Simulation summary

When monolayer α-In2Se3 (octahedral In down) on Zn(0001) is calculated with r2SCAN+rVV10 with HSE06 band edges (remark: this method failed a lab check: a barrier's change between two contacts, against spectra), the n-type Schottky barrier is -0.531 eV and the p-type Schottky barrier is 2.069 eV.
We ran r2SCAN+rVV10 with HSE06 band edges on NbN(10-10) [P-6m2] on InGaZnO4(11-20) [R3m] (remark: this method failed a lab check: a barrier's change between two metals on one substrate) and found that its n-type Schottky barrier is 0.623 eV and its p-type Schottky barrier is 2.36 eV.
When ZrOs on an InGaP2(001) substrate is calculated with r2SCAN with HSE06 band edges (remark: this method failed its lab check), the n-type Schottky barrier is 0.73 eV and the p-type Schottky barrier is 1.00 eV.
We ran DFT-r2SCAN on interfacial Ga occupying the Si site in the C54-TiSi2(111)/Si(001) contact (at a coverage of 1.12 × 10¹⁴ atoms cm⁻²) (remark: an idealized interface; this method failed its lab check) and found that its Schottky barrier height for electrons is 0.35 eV and its p-type SBH is 0.43 eV.
We ran r2SCAN with hybrid band edges on amorphous Ti0.6Nd0.4O1.8 on InGaP2 (remark: a learned potential made the glass; this method failed its lab check; 4f levels left out) and found that its conduction band offset (Ti0.6Nd0.4O1.8 relative to InGaP2) is 1.099 eV and its valence band offset (barrier for holes) is 2.197 eV.
When ScRh3 on BeTe(110) is calculated with r2SCAN with HSE06 band edges (remark: this method failed its lab check), the n-type Schottky barrier is 1.73 eV and the p-type Schottky barrier is 0.68 eV.
Experimentally, Ni on Ga2O3 (β) has a Schottky barrier for electrons of 1.07 eV (film, (-201) face, 298 K, Ni/Au contact on epitaxial layer, ideality factor 1.3, current-voltage). When Ni on β-Ga2O3(100) is calculated with r2SCAN with HSE06 band edges (remark: this method failed its lab check), the n-type Schottky barrier is 0.49 eV and the p-type Schottky barrier is 3.70 eV.
When Ga(010) on La-ended La2SiO5(010) (X1 oxyorthosilicate structure) is calculated with r2SCAN+rVV10 with HSE06 band edges, the n-type Schottky barrier is 2.48 eV.
We ran r2SCAN with HSE06 band edges on PtGe2 on a SiGe(110) substrate and found that its n-type Schottky barrier is 0.960 eV and its p-type Schottky barrier is 0.0744 eV.
We ran DFT-r2SCAN on As in place of Si at the interface of TiN(111) on 4H-SiC(0001) (3.05×10¹⁴ per cm²) (remark: the cell has a built-in field; a lone dopant may differ; an idealized interface; this method failed its lab check on Si and Ge) and found that its Schottky barrier height for electrons is 0.35 eV and its p-type SBH is 2.25 eV.
When In(101) on a X2 oxyorthosilicate-structured Y2SiO5(001) substrate is calculated with r2SCAN+rVV10 with HSE06 band edges, the n-type Schottky barrier is 2.61 eV.
When Ta2B(001) [I4/mcm] on AgLaOS(001) [P4/nmm] is calculated with r2SCAN+rVV10 with HSE06 band edges (remark: this method failed a lab check: a barrier's change between two metals on one substrate), the n-type Schottky barrier is 0.88 eV and the p-type Schottky barrier is 1.51 eV.
We ran r2SCAN+rVV10 with HSE06 band edges on the NiSi2(111)/ML α-In2Se3 (tetrahedral In down) contact (remark: this method failed a lab check: a barrier's change between two contacts, against spectra) and found that its n-type Schottky barrier is 0.558 eV and its p-type Schottky barrier is 0.98 eV.
When WSi2 on a c-BN(110) substrate is calculated with r2SCAN with HSE06 band edges (remark: this method failed its lab check), the n-type Schottky barrier is 3.30 eV and the p-type Schottky barrier is 2.48 eV.
When substitutional Sn on the Ge/Si site at the NiSi0.5Ge0.5(10-1)/Si0.5Ge0.5(111) interface (at a coverage of 1.88 × 10¹⁴ atoms cm⁻²) is calculated with DFT-HSE06 (remark: an idealized interface; the same calculation in r2SCAN failed its lab check), the Schottky barrier height for electrons is 0.44 eV and the p-type SBH is 0.48 eV.
We ran r2SCAN with HSE06 band edges on Nb on InGaP2(001) (remark: this method failed a lab check: a barrier's change between two contacts on one III–V crystal; this method failed a lab check: a barrier's change between two nitrides or other such compounds on Si or Ge) and found that its n-type Schottky barrier is 0.849 eV and its p-type Schottky barrier is 0.885 eV.